Computed values

* zincblende ZnS: MACE-MPA-0 (machine-learned potential) unit cell volume (8 atoms) 161.7 Å³, volume per atom 20.21 Å³
* Ta<sub>2</sub>CuAl<sub>3</sub> (P6<sub>3</sub>/mmc, hexagonal): r2SCAN unit-cell volume 178.3 Å³, number of atoms in the cell 12
* ordered Zn<sub>0.5</sub>Hg<sub>0.5</sub>S<sub>0.25</sub>Se<sub>0.75</sub> (Cm, monoclinic): r2SCAN volume of the unit cell 402.0 Å³, number of atoms in the cell 16
* alpha-MnS: PBEsol (remark: not the ground state) volume of the unit cell (8 atoms) 122.5 Å³, volume per atom 15.31 Å³
* GeO<sub>2</sub> (Pna2<sub>1</sub>, orthorhombic): HSE06 unit cell volume 194.1 Å³, number of atoms in the cell 12
* EuH<sub>2</sub> (Pnma, orthorhombic): PBEsol volume of the unit cell 148.5 Å³, number of formula units Z 4
* ScTi<sub>2</sub>Mo<sub>2</sub>Tc<sub>2</sub> (R-3m, rhombohedral): r2SCAN volume of the unit cell (hexagonal axes) 332.6 Å³, number of formula units Z 3
* YCo<sub>2</sub>Ge<sub>2</sub> (P4/nmm, tetragonal): r2SCAN+rVV10 cell volume V 153.1 Å³, number of formula units Z 2, volume per atom 15.31 Å³
* HfRu5Cu2 (P3): r2SCAN volume of the unit cell 1125 Å³, number of atoms in the cell 80, volume per atom 14.06 Å³
* hausmannite (Mn<sub>3</sub>O<sub>4</sub>): HSE06 cell volume 314.4 Å³, number of formula units Z 4
* K<sub>3</sub>Mo<sub>2</sub>F<sub>9</sub> (R3m, rhombohedral): PBE volume of the unit cell (hexagonal axes) 700.1 Å³, number of atoms in the cell 42
* CuS2Cl (C2221): rVV10 unit cell volume 366.9 Å³, number of formula units Z 4, volume per atom 22.93 Å³
* GaNBr (C2/m, monoclinic): LDA unit cell volume (Z = 4) 294.1 Å³
* AuCuIn<sub>2</sub>Te<sub>4</sub> (I-42m, tetragonal): WC unit-cell volume (Z = 2) 495.1 Å³, volume per atom 30.94 Å³
* CuFe<sub>5</sub>Se<sub>8</sub> (F-43m, cubic): PET-OMat-S (machine-learned potential) unit cell volume 1014 Å³, number of atoms in the cell 56
* CsSnSe3 (P-1): r2SCAN+rVV10 unit cell volume (Z = 2) 337.8 Å³
* Cd<sub>2</sub>GeSi<sub>3</sub>As<sub>4</sub> (P1, triclinic): r2SCAN conventional cell volume 234.2 Å³, number of formula units Z 1
* LaNiSb2 (P4/nmm): r2SCAN+rVV10 conventional cell volume (8 atoms) 194.2 Å³
* Na<sub>6</sub>ZnSn<sub>2</sub> (C2/m, monoclinic): r2SCAN volume of the unit cell (18 atoms) 504.4 Å³, volume per atom 28.02 Å³
* ordered Sr<sub>0.5</sub>Ca<sub>0.5</sub>TiO<sub>3</sub> (I-42m, tetragonal): MACE-MPA-0 (machine-learned potential) conventional cell volume (20 atoms) 237.7 Å³
* Li<sub>3</sub>CoTa<sub>2</sub>O<sub>8</sub> (C2/m, monoclinic): r2SCAN+rVV10 unit cell volume (Z = 2) 290.6 Å³
* Y<sub>4</sub>FeGe<sub>8</sub> (Pmm2, orthorhombic): r2SCAN volume of the unit cell 266.6 Å³, number of formula units Z 1
* Hg<sub>2</sub>GeO<sub>4</sub> (Fddd, orthorhombic): r2SCAN volume of the conventional unit cell (56 atoms) 830.5 Å³
* LaScS<sub>2</sub> (P4/mmm, tetragonal): r2SCAN-L cell volume (Z = 1) 88.39 Å³